Calculated properties

r2SCAN meta-GGA predicts that LaZnSn in P63/mmc has a density of states at the Fermi level with spin-orbit coupling of 0.15 per eV per atom.
r2SCAN meta-GGA gives Ni9Zn2Sn in P4/mmm a density of states at the Fermi level with spin-orbit coupling of 0.67 per eV per atom.